r2SCAN run on tetragonal palladium gold arsenide (Pd₈Au₂As) in P4/mmm finished: unit-cell volume = 173.8 Å³, number of atoms in the cell = 11, volume per atom = 15.80 Å³